NaLaBe$_{2}$H$_{8}$ [P$\bar{3}$] was studied in r²SCAN, where its electron band mass equals 3.00 m0.
a-Zr$_{67}$Ni$_{26}$Al$_{7}$ was studied in r²SCAN (remark: a learned potential made the glass; not converged), where its thermopower S at T = 300 K equals 2.6 μV K⁻¹.
Within HSE, Co$_{6}$Ga$_{5}$Ge [Cmmm] is found to have a total magnetic moment per atom of 0.4 Bohr magnetons per atom.
In$_{0.0625}$Al$_{0.9375}$As$_{0.8125}$P$_{0.1875}$/In$_{x}$Al$_{1-x}$As (x = 0.125), coherently strained to (001)-oriented GaAs was studied in HSE06 + SOC, where its conduction band discontinuity ΔE$_{c}$ (positive if higher in In$_{0.125}$Al$_{0.875}$As) equals 0.056 eV, its valence band discontinuity ΔE$_{v}$ (positive if higher in In$_{0.0625}$Al$_{0.9375}$As$_{0.8125}$P$_{0.1875}$) equals -0.171 eV, its theoretical band gap E$_{g}$ of In$_{0.0625}$Al$_{0.9375}$As$_{0.8125}$P$_{0.1875}$ equals 1.985 eV and its theoretical band gap E$_{g}$ of In$_{0.125}$Al$_{0.875}$As equals 1.869 eV.
Within r²SCAN, La$_{2}$Zn [Cmcm] is found to have a L* of 86, a colour parameter a* of -1, a CIELAB b* (+ yellow, − blue) of 3 and a C* of 3.
Cs$_{2}$InGaH$_{4}$ [Amm2] was studied in DFT-LDA, where its average volume per atom equals 22 A^3/atom.
Within r²SCAN, CaBi$_{2}$InO$_{6}$ [R3] is found to have an unsigned quadrupole coupling constant (QCC) of In of 89.4 MHz and a highest In NQR frequency of 14.9 MHz.
Within r²SCAN, Sr$_{2}$Ag$_{2}$Au [C2/m] is found to have an average volume per atom of 28 A^3/atom.